Formula	Symmetry	System	Method	Remark	Result	experiment
antiperovskite Y3TlC	Pm-3m	-	DFT (r2SCAN)	-	convex hull distance ΔE_hull 0.0 meV atom⁻¹; cohesive energy (E_coh) 5.05 eV atom⁻¹; DOS at the Fermi level 0.06 per eV per atom; bare electronic specific heat coefficient γ 0.65 mJ/(mol K²); density ρ 6.78 g/cm³; formation energy with SOC -0.658 eV atom⁻¹	-
ErHCl	#166	-	r2SCAN+rVV10	-	constant-volume heat capacity at 50 K 15.3 J/(mol K); constant-volume heat capacity at 100 K 33.0 J/(mol K); constant-volume heat capacity at 200 K 45.0 J/(mol K); constant-volume heat capacity at 298 K 50.4 J/(mol K); constant-volume heat capacity at 600 K 63.3 J/(mol K); constant-volume heat capacity at 1000 K 69.9 J/(mol K)	-
RuCuZn2	P4/mmm	-	DFT (r2SCAN)	-	convex hull distance ΔE_hull 0.0 meV atom⁻¹; cohesive energy (E_coh) 3.42 eV atom⁻¹; DOS at the Fermi level 0.36 per eV per atom; bare electronic specific heat coefficient γ 3.40 mJ/(mol K²); density ρ 9.51 g/cm³	-
L12 SnNi₃	-	-	DFT (r2SCAN)	-	mean coefficient of linear thermal expansion at T = 300 K 11.65 ×10⁻⁶ K⁻¹; mean Gruneisen parameter ⟨γ⟩ (300 K) 2.079; constant-pressure heat capacity at 300 K 97.08 J/(mol K); S(298.15 K) 124.56 J/(mol K)	SnNi3 (β'): standard entropy = 131.4 J/(mol K) (298 K); SnNi3 (β): heat capacity = 99.6 J/(mol K) (298.15 K)
Al₂Mg	#194	-	DFT (r2SCAN)	-	convex hull distance ΔE_hull 0.0 meV atom⁻¹; cohesive energy (E_coh) 2.98 eV atom⁻¹; DOS at the Fermi level 0.37 per eV per atom; bare electronic specific heat coefficient γ 2.61 mJ/(mol K²); density ρ 2.36 g/cm³	-
kotoite-type Mg₃B₂O₆	-	-	DFT (r2SCAN)	-	50 K vibrational entropy 2 J/(mol K); 100 K vibrational entropy 18 J/(mol K); 200 K vibrational entropy 76 J/(mol K); 298 K vibrational entropy 135 J/(mol K); 600 K vibrational entropy 278 J/(mol K); 1000 K vibrational entropy 405 J/(mol K)	-
Ca2Pd2Pt4P	I4/mmm	-	DFT (r2SCAN)	-	convex hull distance ΔE_hull 40 meV atom⁻¹; cohesive energy (E_coh) 5.13 eV atom⁻¹; DOS at the Fermi level 0.48 per eV per atom; bare electronic specific heat coefficient γ 10.26 mJ/(mol K²); density ρ 11.74 g/cm³; formation energy with SOC -0.817 eV atom⁻¹	-
Al₂Ir₂CoVTi₂	#115	-	DFT (r2SCAN)	-	convex hull distance ΔE_hull 0.0 meV atom⁻¹; cohesive energy (E_coh) 5.90 eV atom⁻¹; DOS at the Fermi level 0.15 per eV per atom; bare electronic specific heat coefficient γ 2.72 mJ/(mol K²); density ρ 9.54 g/cm³; formation energy with SOC -0.872 eV atom⁻¹	-
Ti₃Si	#223	double counting: fixed, bands: pbesol, kelvin: 600	PBEsol+DMFT at 600 K with a fixed double counting	-	minimum of the magnetic-ion character at the VBM and at the CBM (DMFT, 0 if gapless or if the gap is set by a wide band) 0.00 %; electronic heat capacity coefficient by DMFT 17.6 mJ/(mol K²)	-
HgSnS₂	#160	-	DFT (r2SCAN)	-	S(298.15 K) 177.48 J/(mol K)	-
amorphous Si₁₃Sb₅₁Te₃₆	-	-	r2SCAN+rVV10	a learned potential made the glass	lattice vibrational entropy at 300 K 5.51 k_B per atom; E_ZPE 22.7 meV atom⁻¹	-
Sn₄Pd₃Ba₂Ge	#115	-	DFT (r2SCAN)	-	convex hull distance ΔE_hull 43 meV atom⁻¹; cohesive energy (E_coh) 3.99 eV atom⁻¹; DOS at the Fermi level 0.45 per eV per atom; bare electronic specific heat coefficient γ 10.6 mJ/(mol K²); density ρ 7.59 g/cm³; formation energy with SOC -0.658 eV atom⁻¹	-
La2Nb2O5S2	I4/mmm	-	DFT (r2SCAN)	-	convex hull distance ΔE_hull 93 meV atom⁻¹; cohesive energy (E_coh) 6.59 eV atom⁻¹; DOS at the Fermi level 0.19 per eV per atom; bare electronic specific heat coefficient γ 5.0 mJ/(mol K²); density ρ 5.34 g/cm³	-
Co₆WTa	#187	-	DFT (r2SCAN)	-	convex hull distance ΔE_hull 56 meV atom⁻¹; cohesive energy (E_coh) 5.53 eV atom⁻¹; DOS at the Fermi level 0.53 per eV per atom; bare electronic specific heat coefficient γ 10.08 mJ/(mol K²); density ρ 12.71 g/cm³; formation energy with SOC 0.004 eV atom⁻¹	-
GaCu₂LaGe	#129	-	DFT (r2SCAN)	-	convex hull distance ΔE_hull 0.0 meV atom⁻¹; cohesive energy (E_coh) 4.26 eV atom⁻¹; DOS at the Fermi level 0.40 per eV per atom; bare electronic specific heat coefficient γ 4.65 mJ/(mol K²); density ρ 7.50 g/cm³	-
Ti₅ZrC₃	#12	-	DFT (r2SCAN)	-	convex hull distance ΔE_hull 71 meV atom⁻¹; cohesive energy (E_coh) 6.45 eV atom⁻¹; DOS at the Fermi level 0.60 per eV per atom; bare electronic specific heat coefficient γ 12.78 mJ/(mol K²); density ρ 4.88 g/cm³	-
VCu₃Te₃S	#160	-	DFT (r2SCAN)	-	constant-volume heat capacity at 50 K 66.4 J/(mol K); constant-volume heat capacity at 100 K 128.0 J/(mol K); constant-volume heat capacity at 200 K 172.8 J/(mol K); constant-volume heat capacity at 298 K 186.4 J/(mol K); constant-volume heat capacity at 600 K 196.0 J/(mol K); constant-volume heat capacity at 1000 K 198.4 J/(mol K)	-
Mg₁₇LaCa	#160	-	DFT (r2SCAN)	-	convex hull distance ΔE_hull 8 meV atom⁻¹; cohesive energy (E_coh) 1.91 eV atom⁻¹; DOS at the Fermi level 0.42 per eV per atom; bare electronic specific heat coefficient γ 19.0 mJ/(mol K²); density ρ 2.08 g/cm³	-
VTe₂	#164	-	PBEsol+DMFT	-	Sommerfeld coefficient 18.774 mJ/(mol K²)	-
Ga₆Pt₈Rh	#148	-	DFT (r2SCAN)	-	convex hull distance ΔE_hull 58 meV atom⁻¹; cohesive energy (E_coh) 5.10 eV atom⁻¹; DOS at the Fermi level 0.37 per eV per atom; bare electronic specific heat coefficient γ 13.2 mJ/(mol K²); density ρ 14.65 g/cm³; formation energy with SOC -0.540 eV atom⁻¹	-
Ga₂Ti₆O	#225	-	DFT (r2SCAN)	-	softest optical mode frequency at q = 0 (negative if unstable) 159.4 cm^-1; mean coefficient of linear thermal expansion at T = 300 K 7.934 ×10⁻⁶ K⁻¹; mean Gruneisen parameter ⟨γ⟩ (300 K) 1.404; constant-pressure heat capacity at 300 K 200.34 J/(mol K); S(298.15 K) 226.53 J/(mol K)	-
Cu2InGaTe2Se2	C2	-	r2SCAN+rVV10	-	constant-volume heat capacity at 50 K 80.0 J/(mol K); constant-volume heat capacity at 100 K 144.0 J/(mol K); constant-volume heat capacity at 200 K 182.4 J/(mol K); constant-volume heat capacity at 298 K 191.2 J/(mol K); constant-volume heat capacity at 600 K 197.6 J/(mol K); constant-volume heat capacity at 1000 K 198.4 J/(mol K)	-
ZnMoV₂	#123	-	DFT (r2SCAN)	-	cohesive energy (E_coh) 4.17 eV atom⁻¹; DOS at the Fermi level 0.33 per eV per atom; bare electronic specific heat coefficient γ 3.12 mJ/(mol K²); density ρ 7.72 g/cm³	-
Ti2NbMn3	P4/mmm	-	PBEsol+DMFT	-	Sommerfeld coefficient 14.940 mJ/(mol K²)	-